Computed values

[DFT-PBE] Cl6Cs2NaY (Fm-3m): cell volume = 1298 Å³, number of atoms in the cell = 40, volume per atom = 32.44 Å³
[DFT-r2SCAN] BaGa4O7 (C2/c): volume of the unit cell (Z = 4) = 720.0 Å³
[DFT-HSE06] Sc2InN3 (C2/m): conventional cell volume = 281.0 Å³, number of atoms in the cell = 24, volume per atom = 11.71 Å³
[DFT-HSE06] GeO4Zn2 (Imma): unit cell volume (Z = 8) = 592.7 Å³